wurtzite CdS
functional: r²SCAN+D3(BJ)-ATM
volume of the conventional unit cell (4 atoms): 100.4 Å³

La16Bi16O47Se (P1)
functional: B3LYP
volume of the conventional unit cell (Z = 1): 1658 Å³

Pb2Cu2Sn2Se3S2 (C2/m)
functional: r2SCAN
volume of the conventional unit cell: 547.1 Å³
number of atoms in the cell: 22
volume per atom: 24.87 Å³

C1 Ge1 Si2 (No. 160)
functional: PBEsol
volume of the conventional unit cell (hexagonal axes): 188.3 Å³
number of formula units Z: 3

AgZnScSe3 (Cm)
functional: MACE-MPA-0 (machine-learned potential)
volume of the conventional unit cell (Z = 2): 320.8 Å³

Al5 As1 In1 Sb5 (No. 156)
functional: PBEsol
volume of the conventional unit cell (12 atoms): 347.7 Å³

RuCu (Cmmm)
functional: LDA
volume of the conventional unit cell (Z = 2): 50.06 Å³
volume per atom: 12.51 Å³

PbSnSTe (Pmm2)
functional: SevenNet-l3i5 (machine-learned potential)
volume of the conventional unit cell: 127.0 Å³
number of formula units Z: 1

h-ZrRuP (P-62m)
functional: AM05
volume of the conventional unit cell: 133.6 Å³
number of atoms in the cell: 9

MnGaAl2 (I4/mmm)
functional: HISS
remark: doubtful
volume of the conventional unit cell (Z = 2): 129.1 Å³

As2 Ca1 Cu2 (No. 129)
functional: SevenNet-0 (machine-learned potential)
volume of the conventional unit cell (10 atoms): 179.6 Å³
volume per atom: 17.96 Å³

Ge4 Hf3 Pt4 Zr1 (No. 215)
functional: PBEsol
volume of the conventional unit cell: 228.6 Å³
number of formula units Z: 1
volume per atom: 19.05 Å³

CoO2 (P42/mnm)
functional: r2SCAN
volume of the conventional unit cell: 51.12 Å³
number of atoms in the cell: 6

Au1 Hf1 Mo1 Ti1 (No. 99)
functional: HSE06
volume of the conventional unit cell: 70.09 Å³
number of atoms in the cell: 4

V2MoP3 (R32)
functional: PBEsol
volume of the conventional unit cell (hexagonal axes): 240.5 Å³
number of formula units Z: 3

Ca2 Lu1 O6 W1 (No. 12)
functional: PET-OMAD-S (machine-learned potential)
volume of the conventional unit cell (20 atoms): 254.9 Å³
volume per atom: 12.74 Å³